Calculated properties

* Cs$_5$RbIn$_2$Bi$_2$As$_2$ in C2/m, #12: r²SCAN+rVV10 conventional cell volume 1120 Å³, number of formula units Z 2
* zirconium titanate in I4$_1$/a, #88: PET-MAD-S 1.6+D3(BJ) (machine-learned potential) conventional cell volume (24 atoms) 255.3 Å³
* AlBNP in P$\bar{6}$m2, #187: PBE+D3(BJ) volume of the conventional unit cell 56.03 Å³, number of formula units Z 1, volume per atom 14.01 Å³
* TmYO$_2$(O$_2$) in Cm, #8: r²SCAN volume of the conventional unit cell (Z = 2) 150.0 Å³, volume per atom 12.50 Å³
* Ti$_2$Fe$_{12}$P$_7$ in P$\bar{6}$, #174: GGA-PBE unit cell volume 236.9 Å³, number of formula units Z 1
* indium monoantimonide in Pmmn, #59: GGA-PBE unit cell volume 113.0 Å³, number of formula units Z 2, volume per atom 28.25 Å³
* Sc$_3$Cu in Pnma, #62: r²SCAN cell volume V (16 atoms) 334.4 Å³
* Sr3CrO5 in I4/mcm: PBE+U unit cell volume 553.0 Å³, number of atoms in the cell 36
* Pt$_2$Rh in I4/mmm, #139: HISS unit cell volume 87.17 Å³, number of atoms in the cell 6
* CaMgPd in Pnma, #62: PET-OMAD-S (machine-learned potential) unit cell volume 261.5 Å³, number of formula units Z 4
* YSc$_2$In$_3$S$_6$ in C2/m, #12: GGA-PBEsol unit-cell volume (24 atoms) 540.8 Å³
* Sn$_5$Ge$_3$O$_8$ in I4mm, #107: r²SCAN cell volume V (32 atoms) 525.8 Å³
* NaH$_2$AsO$_4$·H$_2$O in P2$_1$/m, #11: r²SCAN+rVV10 cell volume V (Z = 2) 220.7 Å³, volume per atom 10.03 Å³
* SrInO2(NO2) in P21/m: r²SCAN unit-cell volume 195.9 Å³, number of atoms in the cell 14, volume per atom 13.99 Å³
* Cs$_5$RbCl$_2$Br$_4$ in C2/m, #12: MACE-MPA-0 (machine-learned potential) cell volume 1115 Å³, number of formula units Z 2
* LiCuZrSeS$_2$ in Cmcm, #63: r²SCAN cell volume 461.5 Å³, number of atoms in the cell 24, volume per atom 19.23 Å³
* Pb3Si2 in R-3m: GGA-PBEsol cell volume V (hexagonal axes, Z = 6) 952.0 Å³
* LaPdSn in P6$_3$/mmc, #194: r²SCAN unit-cell volume 151.2 Å³, number of atoms in the cell 6, volume per atom 25.21 Å³
* Ca$_8$Y in I4/mmm, #139: r²SCAN+rVV10 cell volume V 743.2 Å³, number of formula units Z 2
* dilead trioxide in P2$_1$/c, #14: HSE cell volume V 312.2 Å³, number of formula units Z 4
* Ba16NbP7O24N8 in Cm: r²SCANh unit cell volume 1831 Å³, number of atoms in the cell 112
* ScMnH$_5$ in C2/c, #15: HISS (remark: doubtful) unit-cell volume (Z = 4) 201.2 Å³, volume per atom 7.187 Å³
* SbAlPAs in P3m1, #156: TPSS conventional cell volume 114.0 Å³, number of formula units Z 1
* ScZrZnIn in Pmmm: r²SCAN cell volume 81.40 Å³, number of formula units Z 1
* V$_2$CS in P6$_3$/mmc, #194: r²SCAN unit cell volume (Z = 2) 90.32 Å³, volume per atom 11.29 Å³
* tistarite (dititanium trioxide): GGA-PBE conventional cell volume (hexagonal axes, 30 atoms) 315.6 Å³, volume per atom 10.52 Å³
* RbSb in P212121: HSE cell volume (16 atoms) 701.3 Å³
* MgN6 in Fddd: HSE (remark: doubtful: it relaxed to a cell whose proportions differ from the given one's by over 8%) cell volume (Z = 8) 1056 Å³, volume per atom 18.86 Å³
* SmGaSe$_2$ in Pm, #6: MACE-MPA-0 (machine-learned potential) unit cell volume 95.13 Å³, number of atoms in the cell 4
* rock-salt HfN in Fm-3m: PET-OMAD-S (machine-learned potential) volume of the unit cell (Z = 4) 90.95 Å³
* GeTiO$_4$ in Cmmm, #65: vdW-DF cell volume 128.1 Å³, number of atoms in the cell 12
* Y3As2P in Immm: GGA-PBEsol unit cell volume (Z = 2) 278.0 Å³